Computed values

* Zr₂(PO₄)₃ in R3̄c, #167: DFT (r2SCAN) shear modulus G 33.6 GPa, modulus of elasticity in tension 89.4 GPa, Poisson ratio 0.33, mass density 2.92 g/cc, inverse volume compressibility 73.4 GPa, universal elastic anisotropy (A_U) 1.8
* Ag₂AlCr₂S₆ in C2/m, #12, calculated at 300 K: DFT (r2SCAN) phononic part of the thermal conductivity 6.1 W/m·K, k_L (no isotope scattering) 6.1 W/m·K, phonon thermal conductivity for a grain size of 100 nm 4.1 W/m·K, lattice thermal diffusivity α_L 3.3 mm²/s, volumetric heat capacity at constant volume 1.81 MJ/(m³ K), anharmonic linewidth/frequency (heat-capacity-weighted, %) 5.3
* LaSc₃S₄ in Pm3̄m, #221: SCAN+rVV10 density of states N(E) averaged over approximately E_F ± 0.2 eV 0.553 states/eV per atom
* La₂Ag₂O₂TeSe in P4mm, #99: DFT (r2SCAN) (remark: signs depend on the cell's orientation) d15 coefficient 2.6 pC/N, d31 coefficient -0.4 pC/N, d33 coefficient 1.6 pC/N
* Mn₂P in P4/nmm, #129: DFT (r2SCAN) R(450 nm) 47 %, R(550 nm) 54 %, R(633 nm) 52 %, R(650 nm) 52 %
* Pt₂Al₃ in I4/mmm, #139, at the lattice parameters of Co₂Al₃: hybrid DFT (HSE06) density of states N(E) averaged over approximately E_F ± 0.2 eV 0.168 states/eV per atom
* Ce2Ni3Os in R-3m: DFT (r2SCAN) CIE L* 84, CIELAB a* -1, color parameter b* 5, chroma C* 5
* Rb₄Pa₃UO₁₂ in Im3̄m, #229: hybrid DFT (HSE06) theoretical electronic band gap 4.02 eV
* AgSn2As3 in Cc, at 300 K: r²SCAN+rVV10 (remark: metallic, and in good metals electrons carry most of the heat; the lattice part leaves out scattering by electrons, so may be too high) κ_L,a 3.3 W/m·K, phonon thermal conductivity along b 3.1 W/m·K, κ_L,c 3.3 W/m·K
* MgNiO₂ in R3̄m, #166: r²SCAN+U, quasi-harmonic to first order r2SCAN+U mean linear CTE at 300 K 10.0 ×10⁻⁶ K⁻¹, average linear CTE (300–1000 K, r2SCAN+U) 11.9 ×10⁻⁶ K⁻¹, thermodynamic Grüneisen parameter at 300 K from r2SCAN with a Hubbard U correction 1.57, αK_T at 300 K from r²SCAN+U 5.45 MPa/K
* hieratite (K₂SiF₆), (111) surface plane, K termination above 3 F: DFT (r2SCAN) out-of-plane displacement of outer potassium atoms (positive away from the slab centre) -0.13 Å
* ZrMnIr2 in P4/mmm: DFT (r2SCAN) position of the reflectivity dip 670 nm, reflectivity at the dip wavelength 51 %
* KWO3 in Pm-3m: r²SCAN+rVV10 net spin moment 0.00 μB/atom
* Li₄MnF₇ in P1̄, #2: r²SCAN+U 300 K effective density of valence-band states N_V 4.3e+20 per cm³, VB1–VB2 splitting in the spin channel of the VBM 1.51 eV, splitting between the highest spin-up and highest spin-down valence states 0.36 eV
* BaSrNb₂O₆ in P4/mmm, #123: DFT (r2SCAN) plasma frequency 4.73 eV, rms electron group velocity at E_F 6.91 ×10⁵ m/s, interconnect figure of merit ρλ 15.2 ×10⁻¹⁶ Ω m², ω_p,min 4.73 eV, ω_p,max 4.75 eV, resistivity scaling figure of merit ρλ for the best axis 15.0 ×10⁻¹⁶ Ω m²
* Sc₂AlB₆ in Pbam, #55: DFT (r2SCAN) net spin moment 0.00 μB/atom
* SrIr in P63/mmc: DFT (r2SCAN) theoretical band gap in the presence of spin-orbit coupling 0.00 eV
* Zn₅Ga in P6̄2m, #189: DFT-PBEsol mass density 7.42 g/cc, E_compound − E_competing phases 40 meV per atom, D(E_F) 0.29 per eV per atom
* Sc2HfZn6 in P6/mmm, (10-10) surface, 19.3 Å film: HISS WF 4.19 eV
* C₁₀H₁₀Cl₂N₂O₂ in P2₁, #4: r²SCAN+rVV10 electron effective mass for density of states calculations 9.4 m_0, conduction band effective density of states N_c at 300 K 7.2e+20 per cm³, energy separation to the next conduction band 0.00 eV, effective hole mass 4.2 m_0, m*_DOS,h 8.9 m_0, 300 K effective density of valence-band states N_V 6.7e+20 per cm³
* Mg₄Ga₂Sn₃ in P1̄, #2: DFT (r2SCAN) σ_abs/V for a small spherical nanoparticle in water at λ = 400–700 nm 11 μm²/μm³, σ_abs/V for a small spherical nanoparticle in water at λ = 700–1350 nm 3.6 μm²/μm³
* Nb₂RuCu in P4/mmm, #123: DFT (r2SCAN) (remark: without LO-TO splitting) ω_max(Γ) 259 cm⁻¹
* CrFeRu₂ in P4/mmm, #123: DFT (r2SCAN) Cr-3d N(E_F) per eV per Cr atom 0.85, Fe-3d N(E_F) per eV per Fe atom 0.52, Ru-4d N(E_F) per eV per Ru atom 0.88
* MgCoSn₂V₃(PO₄)₆ in P1, #1: r²SCAN+U energy above hull (E_hull) 60 meV per atom, mass density 3.66 g/cc, formation energy per atom including spin-orbit coupling -2.383 eV atom⁻¹